Q: What does PBE give for the Σ3(111) GB in Fe with co-segregated C and W?
A: The average segregation energy is -0.669 eV per solute, the strengthening/embrittling energy (positive if embrittling) is -0.489 eV per solute and the GB expansion δz is 0.858 Å.